DFT results

r2SCAN+rVV10 gives silicon diselenide (SiSe2) [I-42d] an energy above hull of 0.0 meV/atom, a cohesive energy of 3.91 eV/atom and a density of 4.03 g/cm³. As measured, SiSe2 (Ibam) has a density of 3.65 g/cm³. As measured, SiSe2 (phase not stated) has a cohesive energy of 3.61 eV per atom (heats of formation). PBEsol predicts that Sr2CoB2O6 [C2/m] (-1.5% biaxial strain in the (001) plane) has a lattice constant a of 8.810 Å, a lattice constant b of 5.056 Å, a lattice constant c of 6.136 Å, a density of 4.823 g/cm³, a mean distance to the nearest neighbour of 1.652 Å and a shortest distance from B to its first shell of neighbours of 1.376 Å. r2SCAN gives Ru2TiY [P4/mmm] a plasma frequency of 5.62 eV, a rms Fermi velocity of 7.09 ×10⁵ m/s, a resistivity times mean free path of 11.5 ×10⁻¹⁶ Ω m², a lowest plasma frequency of 5.46 eV, a highest plasma frequency of 5.69 eV and a resistivity times mean free path along best axis of 11.2 ×10⁻¹⁶ Ω m². r2SCAN+rVV10 predicts that C9H8O4 [P-1] has a nearest neighbours (C–H) of 1.08 Å and a nearest neighbours (C–O) of 1.20 Å.